{"formula": "In2Ga3PAs4", "sg": "I-4m2", "xc": "PBEsol", "cell volume V (20 atoms) [Å³]": 485.7}
{"formula": "Ru4RhNi", "sg": "P3m1", "xc": "PET-OMat-S (machine-learned potential)", "cell volume (Z = 1) [Å³]": 80.49}
{"formula": "Hf2ZrN", "sg": "Cmmm", "xc": "r2SCAN", "volume of the conventional unit cell [Å³]": 141.0, "number of atoms in the cell": 8}
{"formula": "Y2RuP", "sg": "Amm2", "xc": "PBEsol", "volume of the unit cell (8 atoms) [Å³]": 161.8}
{"formula": "GaIn3N4", "sg": "P-43m", "xc": "PBE", "volume of the unit cell (8 atoms) [Å³]": 119.4}
{"formula": "MgGa2C2", "sg": "P-6m2", "xc": "PBEsol", "unit-cell volume (Z = 1) [Å³]": 67.19}
{"formula": "LiIn2I3", "sg": "Pnma", "xc": "r²SCAN+rVV10", "unit cell volume [Å³]": 867.4, "number of atoms in the cell": 24}
{"formula": "TlSb (thallium antimonide)", "sg": "Pm-3m", "xc": "r²SCAN+rVV10", "unit cell volume (2 atoms) [Å³]": 56.58}
{"formula": "gamma-NaV2O5", "xc": "r2SCAN", "conventional cell volume (Z = 4) [Å³]": 417.9}
{"formula": "CaAuBi", "sg": "P63mc", "xc": "r²SCAN+rVV10", "cell volume V (Z = 2) [Å³]": 154.3, "volume per atom [Å³]": 25.71}
{"formula": "AgHg2AlS4", "sg": "Ama2", "xc": "HSE06", "unit cell volume [Å³]": 766.8, "number of atoms in the cell": 32}
{"formula": "WRe2O6", "sg": "P42/mnm", "xc": "r2SCAN", "unit cell volume (18 atoms) [Å³]": 195.7}